Calculated properties

Zr3NiGe2Si2 (Pmm2) (at 10 GPa) was studied in DFT-PBEsol, where its average DOS within approximately ±0.2 eV of the Fermi level equals 0.381 states/eV per atom.
Within DFT-r2SCAN, Ag2AuSb4 (C2/m, #12) (+1% isotropic strain within the (001) plane) is found to have an average DOS within approximately ±0.2 eV of the Fermi level of 0.469 states/eV per atom, an E_strain of 0.253 meV atom⁻¹ and a mean biaxial stress (tension positive) of 0.344 GPa.
NbPd2 (Immm, #71) was studied in DFT-r2SCAN, where its average DOS within approximately ±0.2 eV of the Fermi level equals 0.592 states/eV per atom and its average band velocity magnitude at EF equals 5.687 10⁵ m/s.
Within DFT-r2SCAN, Ag3Pd3Sn2 (R3m, #160) (shear strain of +4.5% between the [0001] and [1-100] directions) is found to have an average DOS within approximately ±0.2 eV of the Fermi level of 0.307 states/eV per atom, an E_strain of 2.316 meV atom⁻¹ and a shear stress component of 0.953 GPa.